DFT-r2SCAN run on Sr6PdAu2N (space group P21/c) finished: N(EF) including spin-orbit coupling = 0.62 per eV per atom
DFT-r2SCAN run on Ir2PdSn4 (space group #166) finished: N(EF) including spin-orbit coupling = 0.42 per eV per atom
DFT-r2SCAN run on WRh6Sb (space group #123) finished: N(EF) including spin-orbit coupling = 0.45 per eV per atom
DFT-r2SCAN run on La3Pt4P4 (space group #71) finished: N(EF) including spin-orbit coupling = 0.35 per eV per atom, cohesive energy with SOC = 5.45 eV per atom
DFT-r2SCAN run on Pt3SnBi2 (space group #63) finished: N(EF) including spin-orbit coupling = 0.41 per eV per atom
DFT-r2SCAN run on TiMnCo2Ir2Ga2 (space group P-4m2) finished: N(EF) including spin-orbit coupling = 0.22 per eV per atom
DFT-r2SCAN run on Ca2Pt7GaAs3 (space group #119) finished: N(EF) including spin-orbit coupling = 0.31 per eV per atom
r²SCAN+rVV10 run on Sr5Mg2Sb5F (space group Cmcm) finished: N(EF) including spin-orbit coupling = 0.06 per eV per atom